Formula & Space group & Functional & Result \\
\hline
Ge3Si7 & Imm2 & HSE06 & volume of the unit cell 417.5 Å³; number of formula units Z 2 \\
Re$_3$Si$_4$ & I4/mmm & SG4 & volume of the unit cell (Z = 2) 181.8 Å³; volume per atom 12.99 Å³ \\
GeSe$_2$ & P3$_1$21 & PBEsol & volume of the unit cell (Z = 3) 234.2 Å³ \\
Nb$_3$Ru$_4$Ga & R$\bar{3}$m & r2SCAN & volume of the unit cell (hexagonal axes) 363.8 Å³; number of formula units Z 3 \\
KNaCl$_2$ & R$\bar{3}$m & PBE & volume of the unit cell (hexagonal axes) 329.2 Å³; number of formula units Z 3; volume per atom 27.44 Å³ \\
Li2HgO2 & I4/mmm & r2SCAN+rVV10 & volume of the unit cell 113.4 Å³; number of formula units Z 2 \\
GeSSe & P3m1 & r2SCAN+rVV10 & volume of the unit cell 64.15 Å³; number of formula units Z 1 \\
Lu$_2$GaSi$_2$ & P4/mbm & r2SCAN & volume of the unit cell (10 atoms) 188.9 Å³ \\